According to r²SCAN, Au3P (space group Pmmn) has a reflectivity (450 nm) of 54 %, a reflectivity (550 nm) of 62 %, a reflectivity (633 nm) of 60 % and a reflectivity (650 nm) of 60 %. According to r²SCAN, orthorhombic Al5 Ru6 Zn1 (space group Immm, orthorhombic) has a reflectivity (450 nm) of 34 %, a reflectivity (550 nm) of 31 %, a reflectivity (633 nm) of 72 % and a reflectivity (650 nm) of 78 %. At the r²SCAN level, hexagonal As1 Fe1 Mn1 (space group P-62m, hexagonal) shows a reflectivity (450 nm) of 43 %, a reflectivity (550 nm) of 49 %, a reflectivity (633 nm) of 50 % and a reflectivity (650 nm) of 50 %. At the r²SCAN level, cubic Fe2 Mo1 (space group Fd-3m, cubic) shows a reflectivity (450 nm) of 62 %, a reflectivity (550 nm) of 64 %, a reflectivity (633 nm) of 61 % and a reflectivity (650 nm) of 60 %. At the r²SCAN level, TaW14Mo (space group Cmmm) shows a reflectivity (450 nm) of 52 %, a reflectivity (550 nm) of 55 %, a reflectivity (633 nm) of 56 % and a reflectivity (650 nm) of 57 %. According to r²SCAN, MnNiIr2 (space group I4/mmm) has a reflectivity (450 nm) of 66 %, a reflectivity (550 nm) of 66 %, a reflectivity (633 nm) of 70 % and a reflectivity (650 nm) of 71 %. At the r²SCAN level, cubic Ni6 P1 Sc12 (space group Im-3, cubic) shows a reflectivity (450 nm) of 50 %, a reflectivity (550 nm) of 52 %, a reflectivity (633 nm) of 50 % and a reflectivity (650 nm) of 49 %. According to r²SCAN, tetragonal Ca2 Ir1 La2 (space group P4/mmm, tetragonal) has a reflectivity (450 nm) of 44 %, a reflectivity (550 nm) of 55 %, a reflectivity (633 nm) of 59 % and a reflectivity (650 nm) of 58 %. At the r²SCAN level, FeNiIr2 (space group I4/mmm) shows a reflectivity (450 nm) of 72 %, a reflectivity (550 nm) of 73 %, a reflectivity (633 nm) of 73 % and a reflectivity (650 nm) of 73 %. At the r²SCAN level, tetragonal Ag1 In8 Mg5 (space group I-4, tetragonal) shows a reflectivity (450 nm) of 83 %, a reflectivity (550 nm) of 82 %, a reflectivity (633 nm) of 82 % and a reflectivity (650 nm) of 82 %. According to r²SCAN, Y2Au4Zn3Al (space group P-4m2) has a reflectivity (450 nm) of 41 %, a reflectivity (550 nm) of 65 %, a reflectivity (633 nm) of 72 % and a reflectivity (650 nm) of 73 %. At the r²SCAN level, orthorhombic Ag1 Cu2 La1 (space group Cmcm, orthorhombic) shows a reflectivity (450 nm) of 48 %, a reflectivity (550 nm) of 53 %, a reflectivity (633 nm) of 65 % and a reflectivity (650 nm) of 67 %. At the r²SCAN level, VWCr2 (space group Fm-3m) shows a reflectivity (450 nm) of 57 %, a reflectivity (550 nm) of 60 %, a reflectivity (633 nm) of 57 % and a reflectivity (650 nm) of 57 %. At the r2SCAN+rVV10 level, tetragonal C1 Cr1 La1 (space group P4/nmm, tetragonal) shows a reflectivity (450 nm) of 40 %, a reflectivity (550 nm) of 48 %, a reflectivity (633 nm) of 47 % and a reflectivity (650 nm) of 46 %. According to r²SCAN, monoclinic Au1 Ca2 Ge1 (space group P21/m, monoclinic) has a reflectivity (450 nm) of 46 %, a reflectivity (550 nm) of 54 %, a reflectivity (633 nm) of 55 % and a reflectivity (650 nm) of 56 %. According to r²SCAN, tetragonal Au1 Ge4 Ir3 Y2 (space group P-4m2, tetragonal) has a reflectivity (450 nm) of 36 %, a reflectivity (550 nm) of 43 %, a reflectivity (633 nm) of 53 % and a reflectivity (650 nm) of 56 %. According to r²SCAN, Ag2Au2In (space group C2/m) has a reflectivity (450 nm) of 69 %, a reflectivity (550 nm) of 74 %, a reflectivity (633 nm) of 77 % and a reflectivity (650 nm) of 78 %. At the r²SCAN level, orthorhombic Mg1 O6 Pt2 Rh1 (space group Cmmm, orthorhombic) shows a reflectivity (450 nm) of 37 %, a reflectivity (550 nm) of 29 %, a reflectivity (633 nm) of 29 % and a reflectivity (650 nm) of 28 %. At the r²SCAN level, tetragonal B1 Ca1 Fe1 N1 (space group P4/nmm, tetragonal) shows a reflectivity (450 nm) of 30 %, a reflectivity (550 nm) of 36 %, a reflectivity (633 nm) of 34 % and a reflectivity (650 nm) of 33 %. According to r²SCAN, MgRh6B5 (space group C2/m) has a reflectivity (450 nm) of 45 %, a reflectivity (550 nm) of 47 %, a reflectivity (633 nm) of 47 % and a reflectivity (650 nm) of 47 %. At the r²SCAN level, tetragonal Ca1 Pd1 Pt1 Si2 (space group I-4m2, tetragonal) shows a reflectivity (450 nm) of 40 %, a reflectivity (550 nm) of 58 %, a reflectivity (633 nm) of 63 % and a reflectivity (650 nm) of 62 %. According to r²SCAN, CaLaZn2 (space group Fm-3m) has a reflectivity (450 nm) of 64 %, a reflectivity (550 nm) of 63 %, a reflectivity (633 nm) of 58 % and a reflectivity (650 nm) of 57 %. According to r²SCAN, Y2PtSi3 (space group Fmmm) has a reflectivity (450 nm) of 47 %, a reflectivity (550 nm) of 48 %, a reflectivity (633 nm) of 47 % and a reflectivity (650 nm) of 46 %. At the r²SCAN level, La2PdSn (space group Amm2) shows a reflectivity (450 nm) of 41 %, a reflectivity (550 nm) of 46 %, a reflectivity (633 nm) of 51 % and a reflectivity (650 nm) of 51 %.